Sn3Sc5 in P63/mcm, #193; r2SCAN; volume of the unit cell: 375.6 Å³; number of atoms in the cell: 16
Ta3NbW2C3 in P3m1; HSE06; volume of the unit cell (Z = 1): 119.4 Å³
ScGaO3 in Pna21; PBEsol; volume of the unit cell (40 atoms): 449.6 Å³
zinc blende CdSe; r2SCAN; volume of the unit cell (Z = 4): 230.5 Å³